DFT results

Mo₂Zn₃O₉ (P2₁/m), interstitial hydrogen by r²SCAN with HSE06 band edges => zero phonon line (hole capture at charge 0) 3.38 eV, relaxation energy (hole capture at charge 0) 1.11 eV, mean phonon energy (hole capture at charge 0) 81 meV, lower bound on the Huang Rhys factor (hole capture at charge 0) 13.7, classical barrier to nonradiative capture (hole capture at charge 0) 1.16 eV, emission peak if radiative (hole capture at charge 0) 2.27 eV
LiTl(110) (Pm3̄m) on top of zirconium silicate (110) (I4₁/amd) by r²SCAN+rVV10 with HSE06 band edges (remark: this method failed a lab check: a barrier's change between two metals on one substrate) => electron barrier 1.53 eV, hole barrier 4.96 eV
WCl₆ (R3̄), P = 2 GPa by rVV10 => lowest optical phonon at the zone centre (negative if imaginary) 92.09 cm⁻¹
Hg7P6Br4 (P21/c) by r²SCAN shifted to the HSE06 gap => refractive index at long wavelengths 2.77, electronic permittivity 7.68, refractive index at 589 nm 3.09, birefringence at long wavelengths 0.034, birefringence at 589 nm 0.037, onset of direct absorption at 1 per μm 2.78 eV